Calculated properties

formula, symmetry, case, theory, remark, result
BaMg2P2, "P-3m1, no. 164", Ba-site vacancy, r²SCAN+rVV10 with HSE06 band edges, -, trap level Et − Ev (-1/-2) 0.60 eV; trap depth Ec − Et (-1/-2) 1.19 eV
Cs3Br2F, "Cmcm, no. 63", -, HSE06, -, calculated bandgap energy 5.06 eV
Co3PaO6, "P-1, no. 2", -, HSE06, -, maximum absolute local magnetic moment on Co (atomic-sphere integration) 2.62 Bohr magnetons
Mg3NiIn, Pmma, -, r²SCAN, -, real dielectric function ε1(633 nm) -12; imaginary permittivity ε″ at 633 nm 24
Cu3Ti2O6, "C2/m, no. 12", -, r²SCAN+U, the magnetic order is undecided, maximum atomic magnetic moment μ_max 0.69 Bohr magnetons; saturation magnetisation μ_0M_s 0.00 T; energy of the lowest non-ferromagnetic order relative to the ferromagnetic state -0.3 meV per magnetic atom
YSc3O6, "Ia-3, no. 206", -, r²SCAN + SOC, -, spin splitting ΔEVB 0.00 meV; spin-splitting coefficient αVB 0.00 eV Å; conduction-band spin splitting 0.00 meV; spin-splitting strength α in the conduction band 0.00 eV Å
NaLiTlSb, "F-43m, no. 216", -, r²SCAN, -, occupied Sb 5p band center relative to the valence band maximum -1.40 eV
Mg2AgSn2, "Cmmm, no. 65", -, r²SCAN, -, density of states at the Fermi level with spin-orbit coupling 0.41 per eV per atom
LiPdPaTe3, P21/m, -, r²SCAN+rVV10, -, energy above hull (E_hull) 6 meV per atom; cohesive energy 4.32 eV per atom; crystal density 7.82 g/cm^3; formation enthalpy with spin-orbit coupling -0.927 eV per atom
CrSb(0001) deposited on BaSiO3(001), -, -, r²SCAN+rVV10 with HSE06 band edges, this method failed a lab check: a barrier's change between two metals on one substrate, n-SBH 1.21 eV; p-SBH 5.25 eV
Cd3Zn4SSe6, "Cm, no. 8", -, Stillinger-Weber (force field), -, incompressibility 64 GPa
CaH4P2O8, "P-1, no. 2", -, r²SCAN, -, average electron effective mass 0.55 mₑ